Simulation summary

Within r2SCAN+D3(BJ)-ATM, tantalum(IV) selenide (Fmm2, #42) is found to have a volume of the conventional unit cell (12 atoms) of 271.4 Å³.
Within r²SCAN, Sn8GeSi7 (P-4) is found to have a volume of the conventional unit cell of 433.5 Å³ and a number of atoms in the cell of 16.
Within r²SCAN, USrBa2O6 (P2_1/c, #14) is found to have a volume of the conventional unit cell of 348.6 Å³ and a number of atoms in the cell of 20.
MoHf7 (P4/mmm, #123) was studied in GGA-PBEsol, where its volume of the conventional unit cell equals 165.6 Å³, its number of atoms in the cell equals 8 and its volume per atom equals 20.70 Å³.
Cd2SSe (Cc) was studied in GGA-PBEsol, where its volume of the conventional unit cell (32 atoms) equals 847.5 Å³.
Ta3Nb (Cmmm, #65) was studied in SevenNet-l3i5 (machine-learned potential), where its volume of the conventional unit cell equals 146.9 Å³ and its number of formula units Z equals 2.
cubic ruthenium ditelluride was studied in r²SCAN, where its volume of the conventional unit cell (Z = 4) equals 267.2 Å³.
Within r²SCAN, Nb2IrBa2TlO9 (R-3m, #166) is found to have a volume of the conventional unit cell (hexagonal axes) of 659.7 Å³, a number of formula units Z of 3 and a volume per atom of 14.66 Å³.
Cd3HgSSe3 (Amm2) was studied in r²SCAN, where its volume of the conventional unit cell (16 atoms) equals 451.3 Å³ and its volume per atom equals 28.21 Å³.
Within SOGGA11, CoMnBaP2 (I-4m2, #119) is found to have a volume of the conventional unit cell of 187.4 Å³, a number of atoms in the cell of 10 and a volume per atom of 18.74 Å³.
C3H5Cl5NNb (Pna2_1, #33) was studied in r2SCAN+D3(BJ), where its volume of the conventional unit cell (Z = 4) equals 1029 Å³ and its volume per atom equals 17.16 Å³.
Within SevenNet-l3i5+D3(BJ) (machine-learned potential), BiSb3Te6 (Cm, #8) is found to have a volume of the conventional unit cell of 639.0 Å³ and a number of formula units Z of 2.
Sn2NaSbS4 (Cm, #8) was studied in r2SCAN+rVV10, where its volume of the conventional unit cell equals 397.1 Å³ and its number of formula units Z equals 2.
Within r²SCAN, CdNaAs (P-62m, #189) is found to have a volume of the conventional unit cell of 199.7 Å³, a number of atoms in the cell of 9 and a volume per atom of 22.19 Å³.
Within r2SCAN+U, NiTcF6 (Pn-3) is found to have a volume of the conventional unit cell of 425.9 Å³ and a number of formula units Z of 4.
Within GGA-PBEsol, BaAlSiF (P4/nmm) is found to have a volume of the conventional unit cell (Z = 2) of 169.0 Å³ and a volume per atom of 21.12 Å³.